First-principles data

According to r²SCAN, ZnGe2P (space group Pmm2) has an average QTAIM charge of Zn of 0.47 e, an average QTAIM charge of Ge of 0.12 e and an average QTAIM charge of P of -0.72 e.